When the 119Sn Mössbauer spectrum of NaAcSn2Br8 [P2/m] is calculated with r2SCAN+rVV10, the chemical isomer shift of tin relative to SnO₂ or CaSnO₃ is 4.22 mm/s, the Sn quadrupole splitting is 0.24 mm/s, the tin electric field gradient (Vzz) is -2.81 ×10²¹ V/m² and the asymmetry parameter η of the Sn EFG tensor is 0.40.
When ZnNb₂Ti [P4mm] is calculated with r2SCAN, the modulus of rigidity (G) is 48.1 GPa, the E-modulus is 129 GPa, the Poisson ratio is 0.34, the mass density is 7.41 g/cm^3, the bulk modulus (K) is 133 GPa and the universal anisotropy index A^U is 0.28.
We ran r2SCAN on WMoMn4 [F-43m] and found that its total DOS at the Fermi energy calculated with SOC is 0.67 per eV per atom.
When Al₂ZnSe₂S₂ [Pm] is calculated with r2SCAN, the elastic stiffness constant C46 is 0.3 GPa.
We ran LDA on SnTa₂O₆ [C2/c] and found that its calculated direct band gap is 2.205 eV.
When Os₃UB₂ [P6/mmm] is calculated with r2SCAN, the reflectance at a wavelength of 450 nm is 50 %, the reflectance at a wavelength of 550 nm is 54 %, the reflectance at a wavelength of 633 nm is 55 % and the reflectance at a wavelength of 650 nm is 55 %.
When a randomly substituted solid solution of Ag₀.₇₄₆Rh₀.₂₅₄ [Fm3̄m] is calculated with r2SCAN, the formation energy from the elements is 0.15 eV atom⁻¹.
We ran r2SCAN+rVV10 on a tetragonal diplatinum silicide (100)/tetragonal tin(IV) fluoride (001) stack and found that its minimum distance across the interface d_min is 2.56 Å and its interfacial dipole energy is -1.71 eV.